Q: What does r2SCAN+U give for NiNb₂O₆ (space group P1̄, No. 2)?
A: The energy above hull is 79 meV/atom and the density is 5.06 g/cm³.

Task: estimate the r2SCAN+rVV10 result for Pb₂(Se₂)(SeH)₂ (space group P1, No. 1).
Answer: energy above hull 54 meV/atom, cohesive energy 3.00 eV/atom, density 6.11 g/cm³ and formation energy with spin-orbit coupling -0.234 eV/atom

Task: estimate the r2SCAN result for YAg₂F₆ (space group C2/m, No. 12).
Answer: energy above hull 95 meV/atom, cohesive energy 4.29 eV/atom and density 4.94 g/cm³

Q: What does r2SCAN+U give for Ca2Cr2O7 (space group P-1)?
A: The energy above hull is 55 meV/atom and the density is 3.47 g/cm³.

Task: estimate the r2SCAN result for Ca₂(O₂)F₅ (space group Cmmm, No. 65).
Answer: energy above hull 118 meV/atom, cohesive energy 4.31 eV/atom and density 2.47 g/cm³

Task: estimate the r2SCAN result for CaCdP2O7 (space group P-1).
Answer: energy above hull 0.0 meV/atom, cohesive energy 5.29 eV/atom and density 4.05 g/cm³

Q: What does r2SCAN give for BaHfGeO₅ (space group C2/c, No. 15)?
A: The energy above hull is 9 meV/atom, the cohesive energy is 6.29 eV/atom, the density is 6.54 g/cm³ and the formation energy with spin-orbit coupling is -2.979 eV/atom.

Task: estimate the r2SCAN+rVV10 result for BaLa₂S₄ (space group Pnma, No. 62).
Answer: energy above hull 0.0 meV/atom, cohesive energy 5.81 eV/atom and density 4.65 g/cm³
When BaLa2S4 (Th3P4 type, I-43d) is measured, the density is 5.09 g/cm³ (X-ray density).

Q: What does r2SCAN+rVV10 give for Cs₃BeCl₅ (space group I4/mcm, No. 140)?
A: The energy above hull is 3 meV/atom, the cohesive energy is 3.64 eV/atom and the density is 3.42 g/cm³.

Q: What does r2SCAN+rVV10 give for C₁₄H₁₉N₂O₂ (space group Cc, No. 9)?
A: The energy above hull is 173 meV/atom, the cohesive energy is 4.69 eV/atom and the density is 1.27 g/cm³.

Task: estimate the r2SCAN+rVV10 result for Na₆MoBr₁₂ (space group R3̄, No. 148).
Answer: energy above hull 88 meV/atom, cohesive energy 2.84 eV/atom and density 3.49 g/cm³

Q: What does r2SCAN give for Rb₄TlY₃O₈ (space group R3̄m, No. 166)?
A: The energy above hull is 18 meV/atom, the cohesive energy is 4.99 eV/atom, the density is 5.73 g/cm³ and the formation energy with spin-orbit coupling is -2.474 eV/atom.

Task: estimate the r2SCAN+rVV10 result for NaTlPo (space group P4/nmm).
Answer: energy above hull 23 meV/atom, cohesive energy 2.54 eV/atom, density 7.23 g/cm³ and formation energy with spin-orbit coupling -0.485 eV/atom

Task: estimate the r2SCAN+rVV10 result for K₂BiInBr₆ (space group R3, No. 146).
Answer: energy above hull 71 meV/atom, cohesive energy 2.85 eV/atom, density 3.89 g/cm³ and formation energy with spin-orbit coupling -1.220 eV/atom

Q: What does r2SCAN give for Li₅SbS₄Cl₂ (space group Amm2, No. 38)?
A: The energy above hull is 21 meV/atom, the cohesive energy is 3.40 eV/atom, the density is 2.46 g/cm³ and the formation energy with spin-orbit coupling is -1.330 eV/atom.

Q: What does r2SCAN+rVV10 give for InAsSe (space group Pnma, No. 62)?
A: The energy above hull is 41 meV/atom, the cohesive energy is 3.22 eV/atom and the density is 5.56 g/cm³.

Task: estimate the r2SCAN+rVV10 result for NaCa₂Cl₅ (space group Cmcm, No. 63).
Answer: energy above hull 51 meV/atom, cohesive energy 4.11 eV/atom and density 1.97 g/cm³

Task: estimate the r2SCAN+U result for Bi₂Cu(SeO₃)₄ (space group P2₁/c, No. 14).
Answer: energy above hull 0.0 meV/atom, density 5.67 g/cm³ and formation energy with spin-orbit coupling -1.021 eV/atom

Task: estimate the r2SCAN result for KMnScS₃ (space group Cmcm, No. 63).
Answer: energy above hull 24 meV/atom, cohesive energy 4.53 eV/atom and density 2.82 g/cm³

Q: What does r2SCAN give for K₃SmNb₂O₈ (space group P3̄m1, No. 164) (remark: 4f levels left out)?
A: The energy above hull is 39 meV/atom and the density is 3.82 g/cm³.

Q: What does r2SCAN give for NaCmMo₂O₈ (space group I4̄, No. 82)?
A: The energy above hull is 0.0 meV/atom, the cohesive energy is 5.81 eV/atom, the density is 6.19 g/cm³, the net moment is 0.00 μB per formula unit and the formation energy with spin-orbit coupling is -2.564 eV/atom.

Task: estimate the r2SCAN+rVV10 result for Hg₂O(NO₃) (space group P2₁/c, No. 14).
Answer: energy above hull 0.0 meV/atom, cohesive energy 2.95 eV/atom, density 7.75 g/cm³ and formation energy with spin-orbit coupling -0.423 eV/atom

Q: What does r2SCAN give for Ag₂Cr₃TaS₈ (space group P1, No. 1)?
A: The energy above hull is 8 meV/atom, the cohesive energy is 4.29 eV/atom, the density is 4.58 g/cm³ and the formation energy with spin-orbit coupling is -0.880 eV/atom.

Q: What does r2SCAN+rVV10 give for K₃La₂NdTe₆ (space group C2/m, No. 12) (remark: 4f levels left out)?
A: The energy above hull is 0.0 meV/atom, the density is 4.77 g/cm³ and the formation energy with spin-orbit coupling is -1.708 eV/atom.